DFT results

Calculations on ReNiSn [P-43m] (at 20 GPa) with PBEsol+DMFT yield a γel of 8.040 mJ/(mol K²). Calculations on orthorhombic Sr₂CuS₃ [Immm, no. 71] with PBEsol+DMFT yield a γel of 1.680 mJ/(mol K²). Calculations on TiCo4Ir [F-43m] with PBEsol+DMFT yield a γel of 94.74 mJ/(mol K²). With PBEsol+DMFT, we obtain for orthorhombic Y₂Ni₂Ga (100) [Immm, no. 71] (4.1-Å-thick slab) a γel of 21.140 mJ/(mol K²). Calculations on tetragonal TaAlCo₄Mo₂ [P4̄m2, no. 115] with PBEsol+DMFT yield a γel of 2.392 mJ/(mol K²). With PBEsol+DMFT, we obtain for tetragonal MnRuAl [P4/nmm, no. 129] a γel of 9.447 mJ/(mol K²). Calculations on trigonal Ir₅Co₇ [P3m1, no. 156] with PBEsol+DMFT (remark: not the ground state) yield a γel of 138.5 mJ/(mol K²). Calculations on trigonal Nb₂SnSe₆ [P3̄m1, no. 164] with PBEsol+DMFT yield a γel of 16.182 mJ/(mol K²). Calculations on hexagonal Mn₄GaC₂As [P6̄m2, no. 187] with PBEsol+DMFT yield a γel of 103.84 mJ/(mol K²). With PBEsol+DMFT, we obtain for 1T-Nb₂CS₂ (sheared by +1.5% between the [11̄00] and [0001] axes) a γel of 3.460 mJ/(mol K²). Calculations on tetragonal CuAsO₄ (100) [I4₁md, no. 109] (9.5-Å-thick slab) with PBEsol+DMFT yield a γel of 9.876 mJ/(mol K²). Calculations on monoclinic TaCoTe₂ [P2₁/c, no. 14] (6 GPa) with PBEsol+DMFT yield a γel of 7.392 mJ/(mol K²). Calculations on LaRhBN [P4/nmm] with PBEsol+DMFT yield a γel of 2.140 mJ/(mol K²). Calculations on tetragonal Y₃Co₂Zn [P4/mmm, no. 123] with PBEsol+DMFT yield a γel of 23.394 mJ/(mol K²). Calculations on tetragonal MgCo₄Ge₆ (001) [I4̄2m, no. 121] (4.3-Å-thick slab) with PBEsol+DMFT yield a γel of 36.84 mJ/(mol K²). Calculations on orthorhombic Zr₂VB₄ [Immm, no. 71] ((001) biaxial strain, ε = -2.4%) with PBEsol+DMFT yield a γel of 6.594 mJ/(mol K²). Calculations on IrCu2Ni [I4/mmm] with PBEsol+DMFT yield a γel of 23.404 mJ/(mol K²). Calculations on tetragonal Ir₄PdPt₃ [I4/mmm, no. 139] with PBEsol+DMFT yield a γel of 24.224 mJ/(mol K²). With PBEsol+DMFT, we obtain for Ca4Pd4AsP3 [Fmm2] a γel of 11.09 mJ/(mol K²). With PBEsol+DMFT, we obtain for tetragonal LaNiGa₃ [I4mm, no. 107] (+1.5% strain along [001], no Poisson relaxation) a γel of 5.840 mJ/(mol K²). Calculations on α-TiCu₄ with PBEsol+DMFT yield a γel of 7.045 mJ/(mol K²). With PBEsol+DMFT, we obtain for rhombohedral Pd₂Co₃Ni₂ [R3m, no. 160] ((112̄0) biaxial strain, ε = -3%) a γel of 147.07 mJ/(mol K²). With PBEsol+DMFT, we obtain for TaVZr2Se8 [P-1] a γel of 77.99 mJ/(mol K²). Calculations on the (10-10) surface of PtNi3 [R-3m] (4.5 Å film) with PBEsol+DMFT yield a γel of 105.84 mJ/(mol K²).